When Ta2Nb7 (C2/m, #12) is calculated with DFT (r2SCAN), the E_form is 0.00 eV/atom.

We ran DFT (r2SCAN) on MgTaF6 (P-1, #2) and found that its E_form is -3.48 eV/atom.

We ran hybrid DFT (HSE06) on Cs2CaCd2Te4 (C2/m, #12) (remark: doubtful: it includes the strain energy of another functional's geometry) and found that its E_form is -1.13 eV/atom.

When TaNi3 (P63/mmc, #194) is calculated with DFT (PBEsol), the E_form is -0.37 eV/atom.

We ran DFT (r2SCAN) on Mg2CoRuP2 (Ibam, #72) and found that its E_form is -0.58 eV/atom.

We ran r2SCAN+rVV10+SOC on InAl4Sb5 (Cm, #8) and found that its E_form is -0.23 eV/atom.

When C8H11Cl2CuN2 (P-1, #2) is calculated with r2SCAN+rVV10, the E_form is -0.19 eV/atom.

When osmium digermanide (OsGe2) (C2/m, #12) is calculated with LAK, the E_form is 0.01 eV/atom.

When TiCrMn (Amm2, #38) is calculated with DFT (r2SCAN), the E_form is -0.01 eV/atom.

We ran r2SCAN+U on RbK4Np3O12 (I4/mmm, #139) and found that its E_form is -2.60 eV/atom.

When C8H12N2O4S2Zn (P21) is calculated with r2SCAN+rVV10, the E_form is -0.41 eV/atom.

We ran DFT (PBEsol) on PbCdOCl2 (P21/c, #14) and found that its E_form is -1.19 eV/atom.

When RbHgCl3 (C2/m, #12) is calculated with r2SCAN+rVV10, the E_form is -1.43 eV/atom.

We ran DFT (r2SCAN) on GdYPd6In (P3m1, #156) and found that its E_form is -0.76 eV/atom.

We ran vdW-DF3-opt1 on Hf2Ru (I4/mmm, #139) and found that its E_form is -0.49 eV/atom.

When VRuRhPt (Pmmm) is calculated with hybrid DFT (HSE06) (remark: doubtful: it includes the strain energy of another functional's geometry), the E_form is -0.48 eV/atom.

We ran DFT (r2SCAN) on K3Hg2Cl2F5 (I4/mmm, #139) and found that its E_form is -2.08 eV/atom.

We ran r2SCAN+U on Ba2NiOsO6 (P-3m1) and found that its E_form is -2.15 eV/atom.

When Ra2Cu(OH)6 (P21/c, #14) is calculated with DFT (r2SCAN), the E_form is -1.58 eV/atom.

We ran DFT (r2SCAN) on germanium dioxide (GeO2) (Pna21, #33) and found that its E_form is -1.75 eV/atom. In the lab, GeO2 (phase not stated) shows a formation enthalpy of -580 kJ/mol (298 K).

We ran DFT (PBEsol) on Ti7Ge4 (R-3m, #166) and found that its E_form is -0.60 eV/atom.

We ran vdW-DF-cx on AuCdAlTe3 (Cm, #8) and found that its E_form is -0.17 eV/atom.

When La3FeSiS7 (P63) is calculated with DFT (r2SCAN), the E_form is -1.83 eV/atom.

We ran r2SCAN+rVV10 on Na3Ba3Bi2As (P-62m, #189) and found that its E_form is -0.99 eV/atom.